Calculated properties

crystal, symmetry, theory, result
BaLaCl5, C2/c, r²SCAN+rVV10, modulus of rigidity 15.9 GPa; Young modulus 42.2 GPa; Poisson ratio 0.33; density ρ 3.97 g/cc; bulk modulus 40.5 GPa; universal anisotropic index 1.0
ZrIrZnAl, F-43m, r²SCAN, E above hull 75 meV atom⁻¹; cohesive energy (E_coh) 5.20 eV atom⁻¹; density ρ 9.80 g/cc; SOC-corrected formation energy -0.723 eV atom⁻¹